Computed values

1. baddeleyite-type HfO2, copper in an interstitial position next to a sulfur-for-oxygen substitution: HSE (remark: a level of S_O–Cu_i may be missing) E_bind (positive if bound) for EF = Ev + Eg/2 0.79 eV, E_bind (positive if bound) for n-type limit, EF = Ec 0.85 eV, E_bind (positive if bound) for neutral pair from neutral constituents 0.81 eV